Simulation summary

tetragonal RhIrIn$_{2}$ (P4/mmm, #123) / DFT (r2SCAN) / real part of the dielectric function at 633 nm 0.16 / imaginary part of the dielectric constant at a wavelength of 633 nm 16
tetragonal SrPt$_{2}$B$_{2}$C (I4/mmm, #139) / DFT (r2SCAN) / real part of the dielectric function at 633 nm 5.0 / imaginary part of the dielectric constant at a wavelength of 633 nm 20
orthorhombic CaPd$_{6}$In$_{6}$ (Immm, #71) / DFT (r2SCAN) / real part of the dielectric function at 633 nm -8.4 / imaginary part of the dielectric constant at a wavelength of 633 nm 17
HfZr3Al8 (P3m1) / DFT (r2SCAN) / real part of the dielectric function at 633 nm 4.6 / imaginary part of the dielectric constant at a wavelength of 633 nm 25
AgGaAl6 (P4/mmm) / DFT (r2SCAN) / real part of the dielectric function at 633 nm -49 / imaginary part of the dielectric constant at a wavelength of 633 nm 19
monoclinic Y$_{4}$AuSeS$_{2}$ (P2/m, #10) / DFT (r2SCAN) / real part of the dielectric function at 633 nm -1.6 / imaginary part of the dielectric constant at a wavelength of 633 nm 9.8
orthorhombic LaY$_{2}$Au$_{6}$ (Immm, #71) / DFT (r2SCAN) / real part of the dielectric function at 633 nm -4.4 / imaginary part of the dielectric constant at a wavelength of 633 nm 11
cubic copper ditelluride (CuTe$_{2}$) (Pa$\bar{3}$, #205) / DFT (r2SCAN) / real part of the dielectric function at 633 nm 2.7 / imaginary part of the dielectric constant at a wavelength of 633 nm 19
orthorhombic Ca$_{3}$AuGa$_{2}$ (Cmmm, #65) / DFT (r2SCAN) / real part of the dielectric function at 633 nm -9.7 / imaginary part of the dielectric constant at a wavelength of 633 nm 10
orthorhombic La$_{3}$Ir$_{2}$Cu$_{2}$Ge$_{4}$ (Immm, #71) / DFT (r2SCAN) / real part of the dielectric function at 633 nm 5.8 / imaginary part of the dielectric constant at a wavelength of 633 nm 16
monoclinic Ca$_{3}$ZnGa$_{3}$ (C2/m, #12) / DFT (r2SCAN) / real part of the dielectric function at 633 nm -5.3 / imaginary part of the dielectric constant at a wavelength of 633 nm 18
orthorhombic Sc$_{6}$RhGa$_{5}$ (Cmmm, #65) / DFT (r2SCAN) / real part of the dielectric function at 633 nm 0.91 / imaginary part of the dielectric constant at a wavelength of 633 nm 21
Ca2YMgO (P4/mmm) / DFT (r2SCAN) / real part of the dielectric function at 633 nm 0.70 / imaginary part of the dielectric constant at a wavelength of 633 nm 13
rhombohedral Sc$_{4}$Pd$_{3}$Sn (R$\bar{3}$m, #166) / DFT (r2SCAN) / real part of the dielectric function at 633 nm -1.6 / imaginary part of the dielectric constant at a wavelength of 633 nm 9.6
Sc4AsS2 (Cmcm) / DFT (r2SCAN) / real part of the dielectric function at 633 nm -0.20 / imaginary part of the dielectric constant at a wavelength of 633 nm 12
orthorhombic CaY$_{2}$Ag$_{3}$In$_{3}$ (Amm2, #38) / DFT (r2SCAN) / real part of the dielectric function at 633 nm -4.5 / imaginary part of the dielectric constant at a wavelength of 633 nm 19
Ca3Hg2 (P4/mbm) / DFT (r2SCAN) / real part of the dielectric function at 633 nm -13 / imaginary part of the dielectric constant at a wavelength of 633 nm 8.3
tetragonal LaRuIrSi$_{2}$ (I$\bar{4}$m2, #119) / DFT (r2SCAN) / real part of the dielectric function at 633 nm 5.9 / imaginary part of the dielectric constant at a wavelength of 633 nm 15
ZrRh4Al3 (R-3m) / DFT (r2SCAN) / real part of the dielectric function at 633 nm 5.4 / imaginary part of the dielectric constant at a wavelength of 633 nm 19
ErFe2Si2 (I4/mmm, #139) / DFT (r2SCAN) / real part of the dielectric function at 633 nm 1.6 / imaginary part of the dielectric constant at a wavelength of 633 nm 15
hexagonal MgRh$_{6}$P$_{4}$ (P$\bar{6}$m2, #187) / DFT (r2SCAN) / real part of the dielectric function at 633 nm 5.7 / imaginary part of the dielectric constant at a wavelength of 633 nm 19
tetragonal Th$_{8}$Al$_{4}$H$_{11}$ (P$\bar{4}$2m, #111) / DFT (r2SCAN) / real part of the dielectric function at 633 nm -5.8 / imaginary part of the dielectric constant at a wavelength of 633 nm 22
Sc3Ag2Al4 (C2/m) / DFT (r2SCAN) / real part of the dielectric function at 633 nm -2.7 / imaginary part of the dielectric constant at a wavelength of 633 nm 14
orthorhombic BaMg$_{2}$Zn$_{6}$ (Immm, #71) / DFT (r2SCAN) / real part of the dielectric function at 633 nm -10 / imaginary part of the dielectric constant at a wavelength of 633 nm 19